{"compound": "ZnCs₂GeTe₄", "space_group": "I4̄2m, no. 121", "method": "r²SCAN+rVV10", "volume of the unit cell (Z = 2) [Å³]": 581.9}
{"compound": "ordered Mg₀.₇₅Zn₀.₂₅O", "space_group": "R3̄m, no. 166", "method": "DFT (PBE)", "unit-cell volume (hexagonal axes, 24 atoms) [Å³]": 234.3}
{"compound": "Mo₄Zr", "space_group": "I4/m, no. 87", "method": "EAM (force field)", "conventional cell volume (Z = 2) [Å³]": 164.9}
{"compound": "ZrNb₂C₃", "space_group": "Immm, no. 71", "method": "r²SCAN+SOC", "conventional cell volume (Z = 2) [Å³]": 141.5}
{"compound": "TiAgPt2", "space_group": "P-6m2", "method": "r2SCAN meta-GGA", "unit-cell volume [Å³]": 63.52, "number of atoms in the cell": 4, "volume per atom [Å³]": 15.88}
{"compound": "PbSnS₂", "space_group": "Imma, no. 74", "method": "DFT (PBE)", "volume of the unit cell (32 atoms) [Å³]": 849.9}
{"compound": "Bi2InSe4I", "space_group": "R3m", "method": "r²SCAN+rVV10", "volume of the unit cell (hexagonal axes, 24 atoms) [Å³]": 715.9, "volume per atom [Å³]": 29.83}
{"compound": "ZrPd15In4", "space_group": "P4/mmm", "method": "r2SCAN meta-GGA", "cell volume (Z = 1) [Å³]": 320.2}
{"compound": "Hg2Cd2S3Te", "space_group": "P4mm", "method": "MACE-MPA-0 (machine-learned potential)", "conventional cell volume [Å³]": 200.5, "number of formula units Z": 1, "volume per atom [Å³]": 25.06}
{"compound": "Co₂Zr₈N", "space_group": "C2/m, no. 12", "method": "DFT (PBEsol)", "unit-cell volume (Z = 2) [Å³]": 401.2}
{"compound": "VIn₂CS", "space_group": "P6̄m2, no. 187", "method": "DFT-LDA", "remark": "doubtful", "conventional cell volume [Å³]": 90.20, "number of formula units Z": 1}
{"compound": "CsN₂", "space_group": "I4/mmm, no. 139", "method": "rev-vdW-DF2", "cell volume [Å³]": 152.0, "number of formula units Z": 2}
{"compound": "Co", "space_group": "Fm3̄m, no. 225", "method": "DFT (PBEsol)", "cell volume V [Å³]": 41.57, "number of atoms in the cell": 4}
{"compound": "PbRbCl₃", "space_group": "R3̄c, no. 167", "method": "PET-OMat-S (machine-learned potential)", "unit cell volume (hexagonal axes) [Å³]": 1062, "number of atoms in the cell": 30, "volume per atom [Å³]": 35.40}
{"compound": "AlWMo", "space_group": "I4mm, no. 107", "method": "rev-vdW-DF2", "volume of the unit cell (Z = 2) [Å³]": 93.38}
{"compound": "CsCl-type AlOs", "method": "r2SCAN meta-GGA", "unit cell volume [Å³]": 26.91, "number of formula units Z": 1}
{"compound": "Ga₂ReLi", "space_group": "Fm3̄m, no. 225", "method": "r2SCAN meta-GGA", "unit cell volume [Å³]": 224.6, "number of formula units Z": 4}
{"compound": "W₂MoN₆", "space_group": "C222, no. 21", "method": "r²SCAN+D3(BJ)", "cell volume V [Å³]": 369.3, "number of atoms in the cell": 18, "volume per atom [Å³]": 20.52}
{"compound": "GdTh", "space_group": "Pm3̄m, no. 221", "method": "DFT (PBEsol)", "remark": "not the ground state", "volume of the unit cell (Z = 1) [Å³]": 60.65, "volume per atom [Å³]": 30.33}
{"compound": "InAu₂PdSb₂", "space_group": "P4̄m2, no. 115", "method": "PET-OMat-S (machine-learned potential)", "volume of the unit cell (Z = 1) [Å³]": 142.3}
{"compound": "HfAuZnIn", "space_group": "F-43m", "method": "DFT-LDA", "unit cell volume (Z = 4) [Å³]": 283.1}
{"compound": "ZrW2CrN2", "space_group": "P4mm", "method": "DFT (PBEsol)", "volume of the unit cell [Å³]": 70.71, "number of atoms in the cell": 6}
{"compound": "Bi₂Sb₂STe₂Se₃", "space_group": "Pm, no. 6", "method": "PBE+D3(BJ)", "cell volume [Å³]": 287.5, "number of atoms in the cell": 10}
{"compound": "AlNaTe₂", "space_group": "I4̄2d, no. 122", "method": "r2SCAN meta-GGA", "unit cell volume (16 atoms) [Å³]": 541.6}
{"compound": "CdInPSe", "space_group": "R3m", "method": "MACE-MPA-0 (machine-learned potential)", "volume of the conventional unit cell (hexagonal axes, Z = 3) [Å³]": 335.0}
{"compound": "AlInO₂", "space_group": "P6₃/mmc, no. 194", "method": "PET-OMAD-S (machine-learned potential)", "unit cell volume [Å³]": 94.57, "number of formula units Z": 2}
{"compound": "USSe", "space_group": "Pnma, no. 62", "method": "HSE06 hybrid DFT", "unit cell volume [Å³]": 264.6, "number of atoms in the cell": 12}
{"compound": "ordered Cd₀.₅Zn₀.₅O", "space_group": "Pmn2₁, no. 31", "method": "MACE-MPA-0 (machine-learned potential)", "unit cell volume (8 atoms) [Å³]": 115.5}
{"compound": "ScTaFe", "space_group": "Fmmm", "method": "MACE-MPA-0 (machine-learned potential)", "unit-cell volume (24 atoms) [Å³]": 398.3}
{"compound": "CdZn₂MgO₄", "space_group": "Pmmm, no. 47", "method": "DFT (PBEsol)", "volume of the unit cell [Å³]": 84.32, "number of formula units Z": 1}
{"compound": "Cu₂AgPTe₄", "space_group": "I4̄2m, no. 121", "method": "rev-vdW-DF2", "cell volume V [Å³]": 451.0, "number of atoms in the cell": 16}
{"compound": "HfZr3P4I4", "space_group": "P3m1", "method": "PBE+D3(BJ)", "unit cell volume (12 atoms) [Å³]": 315.4}